First-principles data

Q: What does r²SCAN+U and HSE06 give for Ca2MnVO7 in Cm?
A: The largest longitudinal e is 0.79 C/m², the largest longitudinal d is 8.2 pC/N, the largest shear d is 10.1 pC/N, the size of hydrostatic d is 2.5 pC/N, the largest longitudinal g is 78.5 mV m/N and the largest thickness coupling k2 is 4.4 %.

Task: estimate the r²SCAN result for Ca$_4$Bi$_6$O$_{13}$ in Amm2.
Answer: largest longitudinal e 0.82 C/m², largest longitudinal d 11.2 pC/N, largest shear d 20.7 pC/N, size of hydrostatic d 7.5 pC/N, largest longitudinal g 74.4 mV m/N and largest thickness coupling k2 4.4 %

Q: What does r²SCAN give for Zr$_2$FeNiSb$_2$ in R3m?
A: The largest longitudinal e is 0.57 C/m², the largest longitudinal d is 3.9 pC/N, the largest shear d is 7.1 pC/N, the size of hydrostatic d is 1.0 pC/N, the largest longitudinal g is 15.2 mV m/N and the largest thickness coupling k2 is 0.6 %.

Q: What does r²SCAN+rVV10 and r²SCAN give for ZnIn$_2$Te$_3$Se in P1?
A: The largest longitudinal e is 0.20 C/m², the largest longitudinal d is 4.6 pC/N, the largest shear d is 7.9 pC/N, the size of hydrostatic d is 0.4 pC/N, the largest longitudinal g is 44.8 mV m/N and the largest thickness coupling k2 is 0.6 %.

Q: What does r²SCAN+rVV10 and HSE06 give for Fe2SeS in P4mm?
A: The largest longitudinal e is 0.07 C/m², the largest longitudinal d is 1.1 pC/N, the largest shear d is 2.2 pC/N, the size of hydrostatic d is 1.4 pC/N, the largest longitudinal g is 12.1 mV m/N and the largest thickness coupling k2 is 0.1 %.

Q: What does r²SCAN give for Ca$_2$LaNbO$_6$ in R3?
A: The largest longitudinal e is 1.16 C/m², the largest longitudinal d is 10.9 pC/N, the largest shear d is 21.9 pC/N, the size of hydrostatic d is 5.0 pC/N, the largest longitudinal g is 53.8 mV m/N and the largest thickness coupling k2 is 3.6 %.

Q: What does r²SCAN give for In(NO3)3 in Cc?
A: The largest longitudinal e is 0.61 C/m², the largest longitudinal d is 21.9 pC/N, the largest longitudinal g is 364 mV m/N, the largest thickness coupling k2 is 19.7 %, the largest shear thickness coupling k2 is 13.6 % and the largest clamped film e31f is 0.22 C/m².

Q: What does r²SCAN+rVV10 and r²SCAN give for HgZn$_3$Se$_4$ in Pmn2$_1$?
A: The largest longitudinal e is 0.16 C/m², the largest longitudinal d is 2.6 pC/N, the largest shear d is 5.8 pC/N, the size of hydrostatic d is 1.0 pC/N, the largest longitudinal g is 25.6 mV m/N and the largest thickness coupling k2 is 0.2 %.

Q: What does r²SCAN+rVV10 and r²SCAN give for CuInSiSe$_4$ in I$\bar{4}$?
A: The largest longitudinal e is 0.22 C/m², the largest longitudinal d is 4.4 pC/N, the largest shear d is 14.5 pC/N, the size of hydrostatic d is 0.0 pC/N, the largest longitudinal g is 48.2 mV m/N and the largest thickness coupling k2 is 0.6 %.

Task: estimate the r²SCAN result for CsAlF$_4$ in P$\bar{6}$2m.
Answer: largest longitudinal e 0.06 C/m², largest longitudinal d 1.5 pC/N, largest shear d 2.9 pC/N, size of hydrostatic d 0.0 pC/N, largest longitudinal g 29.1 mV m/N and largest thickness coupling k2 0.1 %

Q: What does PBEsol+U give for TiTaO$_4$ in I4$_1$md?
A: The largest longitudinal e is 0.36 C/m², the largest longitudinal d is 1.5 pC/N, the largest shear d is 3.3 pC/N, the size of hydrostatic d is 0.6 pC/N, the largest longitudinal g is 5.8 mV m/N and the largest thickness coupling k2 is 0.2 %.

Task: estimate the r²SCAN result for Ag$_5$PS$_4$Cl$_2$ in Amm2.
Answer: largest longitudinal e 0.53 C/m², largest longitudinal d 17.5 pC/N, largest shear d 38.4 pC/N, size of hydrostatic d 2.6 pC/N, largest longitudinal g 171 mV m/N and largest thickness coupling k2 4.2 %

Task: estimate the r²SCAN result for YCuS$_2$ in P2$_1$2$_1$2$_1$.
Answer: largest longitudinal e 0.10 C/m², largest longitudinal d 1.2 pC/N, largest shear d 7.1 pC/N, size of hydrostatic d 0.0 pC/N, largest longitudinal g 8.3 mV m/N and largest thickness coupling k2 0.0 %

Task: estimate the r²SCAN result for MgZn$_2$WO$_6$ in R3.
Answer: largest longitudinal e 1.68 C/m², largest longitudinal d 8.9 pC/N, largest shear d 11.4 pC/N, size of hydrostatic d 2.9 pC/N, largest longitudinal g 26.4 mV m/N and largest thickness coupling k2 3.4 %

Q: What does r²SCAN+rVV10 and r²SCAN give for AlTe in R3m?
A: The largest longitudinal e is 0.10 C/m², the largest longitudinal d is 1.8 pC/N, the largest shear d is 3.6 pC/N, the size of hydrostatic d is 0.8 pC/N, the largest longitudinal g is 21.7 mV m/N and the largest thickness coupling k2 is 0.2 %.

Task: estimate the r²SCAN+rVV10 and r²SCAN result for AsSe$_2$ in C2.
Answer: largest longitudinal e 1.49 C/m², largest longitudinal d 65.5 pC/N, largest shear d 67.1 pC/N, size of hydrostatic d 52.3 pC/N, largest longitudinal g 255 mV m/N and largest thickness coupling k2 33.7 %

Q: What does r²SCAN give for MgAl$_2$SnO$_6$ in R3?
A: The largest longitudinal e is 1.44 C/m², the largest longitudinal d is 4.3 pC/N, the largest shear d is 4.6 pC/N, the size of hydrostatic d is 4.1 pC/N, the largest longitudinal g is 37.4 mV m/N and the largest thickness coupling k2 is 5.3 %.

Q: What does r²SCAN give for Sr2ScGaS5 in Cmc21?
A: The largest longitudinal e is 0.17 C/m², the largest longitudinal d is 2.0 pC/N, the largest shear d is 5.0 pC/N, the size of hydrostatic d is 2.7 pC/N, the largest longitudinal g is 17.5 mV m/N and the largest thickness coupling k2 is 0.2 %.

Task: estimate the r²SCAN result for CsLiSO$_3$·2H$_2$O in Cm.
Answer: largest longitudinal e 0.34 C/m², size of hydrostatic d 5.6 pC/N, largest thickness coupling k2 5.9 %, largest shear thickness coupling k2 11.0 %, largest clamped film e31f 0.39 C/m² and largest harvesting figure 3.0 GPa

Q: What does r²SCAN+U and HSE06 give for CuAl$_2$CrTi$_2$S$_8$ in Cm?
A: The largest longitudinal e is 0.23 C/m², the largest longitudinal d is 2.6 pC/N, the largest shear d is 5.5 pC/N, the size of hydrostatic d is 0.8 pC/N, the largest longitudinal g is 26.1 mV m/N and the largest thickness coupling k2 is 0.4 %.

Task: estimate the r²SCAN result for Ba$_4$Ta$_2$WO$_{12}$ in R3m.
Answer: largest longitudinal e 0.43 C/m², largest longitudinal d 3.8 pC/N, largest shear d 7.5 pC/N, size of hydrostatic d 1.6 pC/N, largest longitudinal g 8.2 mV m/N and largest thickness coupling k2 0.2 %

Q: What does r²SCAN give for tetragonal Ag1 Ge1 In1 S4 in I4̄, no. 82?
A: The largest longitudinal e is 0.26 C/m², the largest longitudinal d is 5.2 pC/N, the largest shear d is 9.6 pC/N, the size of hydrostatic d is 0.0 pC/N, the largest longitudinal g is 63.2 mV m/N and the largest thickness coupling k2 is 1.2 %.

Task: estimate the r²SCAN+U and HSE06 result for Co$_5$FeS$_8$ in F$\bar{4}$3m.
Answer: largest longitudinal e 0.27 C/m², largest longitudinal d 2.1 pC/N, largest shear d 3.6 pC/N, size of hydrostatic d 0.0 pC/N, largest longitudinal g 18.6 mV m/N and largest thickness coupling k2 0.3 %

Q: What does r²SCAN give for Cd$_2$GeSiP$_4$ in I$\bar{4}$?
A: The largest longitudinal e is 0.11 C/m², the largest longitudinal d is 1.0 pC/N, the largest shear d is 3.0 pC/N, the size of hydrostatic d is 0.0 pC/N, the largest longitudinal g is 9.2 mV m/N and the largest thickness coupling k2 is 0.1 %.

Q: What does r²SCAN give for Bi5CuS8 in C2?
A: The largest longitudinal e is 3.69 C/m², the largest longitudinal d is 47.6 pC/N, the largest shear d is 54.2 pC/N, the size of hydrostatic d is 43.3 pC/N, the largest longitudinal g is 24.6 mV m/N and the largest thickness coupling k2 is 8.2 %.

Task: estimate the r²SCAN result for Cu$_2$Al$_2$SeS$_3$ in C2.
Answer: largest longitudinal e 0.16 C/m², largest longitudinal d 1.5 pC/N, largest shear d 2.5 pC/N, size of hydrostatic d 0.4 pC/N, largest longitudinal g 20.9 mV m/N and largest thickness coupling k2 0.2 %